Computed values

compound; space group; system; method; remark; result
amorphous Sn55Si28In17 oxide; -; -; r2SCAN+rVV10; a learned potential made the glass; "density 5.426 g/cm³; Young's modulus 102.161 GPa; mean coordination of the cations 5.240; mean bond length 1.986 Å; formation energy -2.053 eV/atom"
amorphous Si0.89Mg0.11O1.89; -; -; r2SCAN+rVV10; "a learned potential made the glass; this method failed its lab check; its conductivities tend to be low"; Allen-Feldman thermal conductivity (600 K) 1.17 W/(m K)
tetragonal YFeRh4Ga2; P4/mmm, No. 123; -; r²SCAN; -; "absorption of a small sphere in water (400 to 700 nm) 10 μm²/μm³; absorption of a small sphere in water (700 to 1350 nm) 3.8 μm²/μm³"
orthorhombic Ca5Ag2Au2; Cmce, No. 64; -; r²SCAN; -; "plasma frequency 3.11 eV; rms Fermi velocity 4.37 ×10⁵ m/s; resistivity times mean free path 23.8 ×10⁻¹⁶ Ω m²; lowest plasma frequency 2.89 eV; highest plasma frequency 3.51 eV; resistivity times mean free path along best axis 19.2 ×10⁻¹⁶ Ω m²"
rhombohedral GdGa3O6; R3, No. 146; ε_[0001] = -2.4%, uniaxial; GGA-PBEsol; -; "largest spin moment on one atom 6.830 μB; energy relative to the unstrained cell 3.837 meV/atom; uniaxial stress, positive in tension -4.758 GPa"
tetragonal Cu15Al4Si; P4/mmm, No. 123; -; r²SCAN; -; "width of hyperbolic range 0.00 eV; mean interband ε2 from 800 to 2500 nm 13"
rhombohedral TaV2C2; R-3m, No. 166; lattice fixed to that of HfV2C2; HSE; -; lowest optical phonon at the zone centre (negative if imaginary) 149.6 cm⁻¹
tetragonal bismuth oxytelluride; I4/mmm, No. 139; uniaxially strained by +1% along [110], zero transverse strain; GGA-PBEsol; -; "density of states within about 0.2 eV of the Fermi level 0.059 states/eV per atom; energy relative to the unstrained cell 0.856 meV/atom; uniaxial stress, positive in tension 1.624 GPa"
tetragonal AgBi2O4; P4/ncc, No. 130; -; r²SCAN; -; "bulk over shear modulus 2.87; longitudinal sound speed 2.75 km/s; transverse sound speed 1.34 km/s; mean sound speed 1.51 km/s; Debye temperature 175 K; minimum lattice thermal conductivity 0.46 W/(m K)"
triclinic ordered AgHg2BSe1.5S2.5; P1, No. 1; -; LDA; doubtful: it includes the strain energy of another functional's geometry; energy of formation -0.23 eV/atom
Ti3Rh5–Ga2AsSb(001) interface; -; -; r2SCAN with HSE06 band edges; this method failed its lab check; "electron barrier 0.10 eV; hole barrier 0.31 eV"
orthorhombic CrRu6Ga5; Immm, No. 71; -; r²SCAN; -; "electrons per atom (filled shells, Ga 4p) 2.1; band centre from the Fermi level (filled shells, Ga 4p) -3.81 eV"
hexagonal diamond silicon; -; B on a lattice site, defect formation energy minimized over growth conditions; r2SCAN with HSE06 band edges; -; formation energy with Fermi level in mid gap 0.64 eV
orthorhombic Ca5AuSi2; Fmmm, No. 69; Ga atom occupying a Si lattice site, 1/8 substitution; HSE03; -; density of states within about 0.4 eV of the Fermi level 0.504 states/eV per atom
tetragonal Y3AuZn2; P4/mmm, No. 123; -; r²SCAN; -; "interband ε2 (3 eV) 10; interband ε2 (5 eV) 4.8"
trigonal Au2In6Sn; P-3m1, No. 164; -; r²SCAN; -; "lattice constant a 4.675 Å; lattice constant c 12.24 Å"
orthorhombic Ni6RhZn; Fmmm, No. 69; -; r²SCAN; -; "colour CIELAB (L*) 85; colour CIELAB (a*) 1; colour CIELAB (b*) 2; colour CIELAB (C*) 2"
tetragonal PmGdV2O8; I-4m2, No. 119; -; HSE; 4f levels left out; calculated least direct gap 4.49 eV
tetragonal Zr2PdCu3In2; P-4m2, No. 115; -; SCAN+rVV10; doubtful: it includes the strain energy of another functional's geometry; energy of formation -0.46 eV/atom
monoclinic BaP4O11; P2_1/c, No. 14; -; r²SCAN; -; "energy above hull 5 meV/atom; cohesive energy 5.40 eV/atom; density 2.56 g/cm³"
hexagonal lead telluride; P6_3/mmc, No. 194; hole carriers; HSE06 + SOC; -; "Seebeck coefficient at 300 K (doping 1e+19 per cm³) 25 μV/K; Seebeck coefficient at 300 K (doping 1e+20 per cm³) 85 μV/K; Seebeck coefficient at 300 K (doping 1e+21 per cm³) 63 μV/K"
amorphous Hf57Zr37Sc6 oxide; -; -; r2SCAN+rVV10; a learned potential made the glass; "density 7.553 g/cm³; Young's modulus 142.731 GPa; mean coordination of the cations 6.410; mean bond length 2.112 Å; formation energy -3.705 eV/atom"
monoclinic Na3Bi2UTe6; C2/m, No. 12; -; r2SCAN+rVV10; -; distance to the next valence band of its spin 0.03 eV
orthorhombic mercury(II) iodide nitrate; Pnma, No. 62; (001) surface, outermost layer I, subsurface 2 O, from the bulk band edges; r2SCAN+rVV10; -; surface ionization energy 6.83 eV